{"compound": "Ba2SbTaO6", "space_group": "C2/m", "method": "SevenNet-0 (machine-learned potential)", "conventional cell volume [Å³]": 315.5, "number of atoms in the cell": 20}
{"compound": "GeSi9", "space_group": "R3m", "method": "PBE", "unit cell volume (hexagonal axes) [Å³]": 621.6, "number of formula units Z": 3}
{"compound": "8H-zinc sulfide", "method": "LDA", "volume of the unit cell [Å³]": 299.3, "number of atoms in the cell": 16}
{"compound": "MgZn2", "space_group": "C2/c", "method": "PBE", "volume of the unit cell (12 atoms) [Å³]": 204.0}
{"compound": "LaAg6Al2", "space_group": "P4/mmm", "method": "r2SCAN", "unit cell volume (Z = 1) [Å³]": 177.3}
{"compound": "Rb2Na3(CN2)2(N3)", "space_group": "Fmmm", "method": "PBEsol", "volume of the unit cell (Z = 4) [Å³]": 834.4, "volume per atom [Å³]": 14.90}
{"compound": "YScIn2N4", "space_group": "R-3m", "method": "PBEsol", "unit cell volume (hexagonal axes, Z = 3) [Å³]": 303.1}
{"compound": "Lu2Te3", "space_group": "R-3", "method": "r2SCAN", "volume of the unit cell (hexagonal axes, Z = 6) [Å³]": 1018}
{"compound": "B4As3P", "space_group": "P-43m", "method": "HSE06", "volume of the unit cell [Å³]": 104.4, "number of atoms in the cell": 8}
{"compound": "TiWAgCu2", "space_group": "I4mm", "method": "LAK", "unit cell volume [Å³]": 152.8, "number of formula units Z": 2}
{"compound": "CsNO3 (cesium nitrate)", "space_group": "Pmmn", "method": "r2SCAN", "volume of the unit cell [Å³]": 175.5, "number of formula units Z": 2, "volume per atom [Å³]": 17.55}
{"compound": "ordered Mg0.5Zn0.5As", "space_group": "P2_1/c", "method": "r2SCAN+rVV10", "conventional cell volume [Å³]": 328.2, "number of atoms in the cell": 16}
{"compound": "Sr3Ti2RuO9", "space_group": "P-3m1", "method": "MACE-MPA-0 (machine-learned potential)", "cell volume V (Z = 1) [Å³]": 186.0}
{"compound": "Sr4MgIn3", "space_group": "R-3m", "method": "HSE06", "unit cell volume (hexagonal axes, Z = 3) [Å³]": 823.3}
{"compound": "MnAl2I4Br4", "space_group": "C2/m", "method": "r2SCAN+U+rVV10", "conventional cell volume (Z = 2) [Å³]": 766.3}
{"compound": "SrCaSn2O6", "space_group": "P4/mmm", "method": "r2SCAN", "unit cell volume [Å³]": 132.4, "number of formula units Z": 1}
{"compound": "AgNO3 (silver nitrate)", "space_group": "P2_12_12", "method": "r2SCAN+SOC", "unit cell volume (Z = 2) [Å³]": 131.5}
{"compound": "NiCoSi4", "space_group": "R-3m", "method": "PET-OMat-S (machine-learned potential)", "cell volume (hexagonal axes) [Å³]": 233.2, "number of atoms in the cell": 18}
{"compound": "NdFe6Ga6", "space_group": "Immm", "method": "r2SCAN", "unit cell volume (26 atoms) [Å³]": 378.3}
{"compound": "BiSb2Te4", "space_group": "R-3m", "method": "vdW-DF3-opt2", "unit cell volume (hexagonal axes) [Å³]": 687.5, "number of formula units Z": 3}
{"compound": "AlSI", "space_group": "Pca2_1", "method": "HSE06+D3", "unit-cell volume (Z = 4) [Å³]": 350.8}
{"compound": "In4BN2Sb3", "space_group": "R3m", "method": "r2SCAN", "conventional cell volume (hexagonal axes) [Å³]": 683.9, "number of atoms in the cell": 30, "volume per atom [Å³]": 22.80}
{"compound": "MgSc2HfS6", "space_group": "R3", "method": "r2SCAN", "unit cell volume (hexagonal axes) [Å³]": 630.6, "number of atoms in the cell": 30}
{"compound": "Hf3SiO8", "space_group": "C2/m", "method": "MACE-MPA-0 (machine-learned potential)", "cell volume (24 atoms) [Å³]": 273.5}
{"compound": "MgPbSn4Se6", "space_group": "P2/m", "method": "HISS", "unit cell volume (12 atoms) [Å³]": 322.0}
{"compound": "Tl2ZrSnS4", "space_group": "C2/c", "method": "r2SCAN", "unit-cell volume (32 atoms) [Å³]": 811.2, "volume per atom [Å³]": 25.35}
{"compound": "RuPdO4", "space_group": "Cmmm", "method": "HISS", "cell volume (Z = 2) [Å³]": 122.0, "volume per atom [Å³]": 10.16}
{"compound": "La2PtAl3", "space_group": "R-3m", "method": "MACE-MPA-0 (machine-learned potential)", "cell volume (hexagonal axes) [Å³]": 385.2, "number of formula units Z": 3, "volume per atom [Å³]": 21.40}
{"compound": "Ti2RuO", "space_group": "Cmcm", "method": "r2SCAN", "cell volume V [Å³]": 1989, "number of formula units Z": 40}
{"compound": "NaZnZr2F11", "space_group": "C2/m", "method": "r2SCAN", "cell volume (30 atoms) [Å³]": 425.7, "volume per atom [Å³]": 14.19}
{"compound": "AlSiTe3", "space_group": "R-3", "method": "HSE06+D3", "volume of the conventional unit cell (hexagonal axes) [Å³]": 802.2, "number of formula units Z": 6, "volume per atom [Å³]": 26.74}
{"compound": "MnFeRuGa", "space_group": "Cm", "method": "r2SCAN", "unit-cell volume [Å³]": 210.9, "number of formula units Z": 4}